DFT results

Compound	Space group	Method	Result
Be6Si4CO12	I-43m	DFT-r2SCAN	frequency of the lowest-lying optical mode 204 cm^-1; negative-permittivity bandwidth in the 770–1250 cm⁻¹ range 246 cm^-1
CaMo2O4	Fd-3m	r2SCAN+U	frequency of the lowest-lying optical mode 132 cm^-1